| Crystal | Space group | Theory | Heat of formation [eV/atom] | experiment |
|---|---|---|---|---|
| orthorhombic GaSe (gallium monoselenide) | Pnnm | HSE06 | -0.60 | GaSe (phase not stated): formation enthalpy = -38 kcal/mol (298 K) |
| tetragonal Ni8 Y3 | P-4m2 | r²SCAN | -0.26 | - |